DFT results

[revPBE+D3(BJ)] BaCdF4 (R-3m, rhombohedral): cell volume V (hexagonal axes) = 310.0 Å³, number of atoms in the cell = 18
[MACE-MPA-0+D3(BJ) (machine-learned potential)] KO3Ta (Pm-3m, cubic): cell volume (5 atoms) = 64.41 Å³, volume per atom = 12.88 Å³
[r²SCAN] F6GeTl2 (Fm-3m, cubic): unit-cell volume (Z = 4) = 619.2 Å³
[GGA-PBE] CuIr (P4/mmm, tetragonal): unit-cell volume = 26.93 Å³, number of formula units Z = 1
[SevenNet-0 (machine-learned potential)] Mg2O6SnTi (R3, rhombohedral): conventional cell volume (hexagonal axes) = 334.1 Å³, number of formula units Z = 3, volume per atom = 11.14 Å³
[r²SCAN+rVV10] AgAlCdTe3 (Cc, monoclinic): cell volume (Z = 4) = 760.1 Å³
[r²SCAN] ScHf2Ir2PtSb3 (P3m1): volume of the unit cell = 189.0 Å³, number of atoms in the cell = 9, volume per atom = 21.00 Å³
[SevenNet-0 (machine-learned potential)] Nb6CN2 (P312): cell volume V = 126.0 Å³, number of formula units Z = 1
[r²SCAN+U] CuVO4 (P-1): cell volume (12 atoms) = 122.5 Å³
[LDA] Sn2Ge3Se2Te2S (Cm): unit-cell volume = 495.8 Å³, number of formula units Z = 2
[GGA-PBEsol] AuIn2Ni2Pd (Cmmm, orthorhombic): volume of the conventional unit cell (Z = 2) = 208.5 Å³
[r²SCAN+rVV10] Al4BaO7 (Pnma, orthorhombic): unit cell volume (48 atoms) = 631.2 Å³
[GGA-PBEsol] BBrMg2N2 (C2/c, monoclinic): volume of the unit cell (24 atoms) = 367.5 Å³, volume per atom = 15.31 Å³
[PET-OMat-S (machine-learned potential)] Li2MgMn3O8 (R-3m, rhombohedral): unit cell volume (hexagonal axes) = 431.9 Å³, number of atoms in the cell = 42
[PET-MAD-S 1.6 (machine-learned potential)] C2TaV (P-6m2, hexagonal): conventional cell volume = 47.77 Å³, number of formula units Z = 1
[r²SCAN] MgZr (P4/nmm, tetragonal): cell volume V = 91.96 Å³, number of formula units Z = 2
[r²SCAN] As25Ga27N2 (R3m, rhombohedral): conventional cell volume (hexagonal axes, Z = 3) = 3520 Å³, volume per atom = 21.73 Å³
[GGA-PBE] BeP2Sn (I-42d, tetragonal): unit cell volume (16 atoms) = 322.0 Å³, volume per atom = 20.12 Å³
[GGA-PBEsol] As3PTe6 (P21/m, monoclinic): volume of the unit cell = 558.2 Å³, number of formula units Z = 2
[PET-OMat-S (machine-learned potential)] HfMoSi4Ti2 (Pm, monoclinic): unit cell volume (8 atoms) = 121.8 Å³
[PET-MAD-S 1.6 (machine-learned potential)] La6ZnCuAl6Si4 (P-62m): unit cell volume (18 atoms) = 403.6 Å³
[PET-OMat-S (machine-learned potential)] C8Si5Zr3 (P3m1, trigonal): volume of the unit cell = 204.2 Å³, number of formula units Z = 1
[PET-OMat-S (machine-learned potential)] AlMnMo2 (F-43m, cubic) (remark: not the ground state): unit cell volume (Z = 4) = 233.3 Å³, volume per atom = 14.58 Å³
[r²SCAN+rVV10] Ti6Cu2Te (Fmmm): volume of the unit cell = 586.4 Å³, number of formula units Z = 4